When monoclinic CsTi2Cl7 (space group P21/m) is calculated with r2SCAN+U+rVV10, the rms atomic displacement of cesium per Cartesian direction at 0 K is 0.052 Å, the rms atomic displacement of titanium per Cartesian direction at 0 K is 0.050 Å and the rms atomic displacement of chlorine per Cartesian direction at 0 K is 0.062 Å. When CuMnGeS4 (space group Imma) is calculated with r2SCAN, the rms atomic displacement of copper per Cartesian direction at 0 K is 0.049 Å, the rms atomic displacement of manganese per Cartesian direction at 0 K is 0.043 Å, the rms atomic displacement of germanium per Cartesian direction at 0 K is 0.043 Å and the rms atomic displacement of sulfur per Cartesian direction at 0 K is 0.051 Å. When monoclinic Ta6S (space group C2/c) is calculated with r2SCAN, the rms atomic displacement of tantalum per Cartesian direction at 0 K is 0.028 Å and the rms atomic displacement of sulfur per Cartesian direction at 0 K is 0.043 Å. When orthorhombic (HNO3)(XeF2) (space group Pnma) is calculated with r2SCAN+rVV10, the rms atomic displacement of xenon per Cartesian direction at 0 K is 0.047 Å, the rms atomic displacement of nitrogen per Cartesian direction at 0 K is 0.065 Å, the rms atomic displacement of hydrogen per Cartesian direction at 0 K is 0.135 Å, the rms atomic displacement of oxygen per Cartesian direction at 0 K is 0.082 Å and the rms atomic displacement of fluorine per Cartesian direction at 0 K is 0.077 Å.